First-principles data

1. rhombohedral bismuth gold oxide Bi₆AuO₁₂ (R-3): HSE06 hybrid DFT calculated band gap 0.0 eV
2. delafossite AgAlO₂ (R-3m), substitutional mercury on the silver site (Hg_Ag), substitution level 1/7: DFT-LDA (remark: doubtful: it includes the strain energy of another functional's geometry) substitution energy 0.8 eV